First-principles data

tetragonal La₅Al₂Ge [I4/mcm] | r2SCAN meta-GGA | shear modulus: 23.7 GPa | Young's modulus: 60.8 GPa | Poisson coefficient: 0.28 | theoretical density: 5.69 g/cm3 | hydrostatic bulk modulus: 45.8 GPa | elastic anisotropy index Aᵁ: 0.61
CuAu6Al3 [P21/m] | r2SCAN meta-GGA | ρλ product along the least favorable axis: 19.8 ×10⁻¹⁶ Ω m²